Cu₂AgAu₃ (P4/mmm); r2SCAN+SOC; unit cell volume 92.28 Å³; number of atoms in the cell 6
MnFe₃ (Pm3̄m); MACE-MPA-0 (machine-learned potential); unit cell volume 43.91 Å³; number of atoms in the cell 4; volume per atom 10.98 Å³